{"formula": "strontium calcium tantalum oxide (Sr₃CaTa₂O₉)", "sg": "No. 164", "xc": "r²SCAN+D3(BJ)", "volume of the unit cell [Å³]": 208.4, "number of atoms in the cell": 15}
{"formula": "hexagonal tungsten disilicide", "sg": "No. 180", "xc": "LDA", "volume of the unit cell [Å³]": 117.8, "number of formula units Z": 3}
{"formula": "Ga2NP", "sg": "P3m1", "xc": "PBE", "volume of the unit cell [Å³]": 64.56, "number of formula units Z": 1}
{"formula": "Fe₃O₆Te", "sg": "No. 148", "xc": "PBEsol", "remark": "not the ground state", "volume of the unit cell (hexagonal axes, Z = 6) [Å³]": 670.7}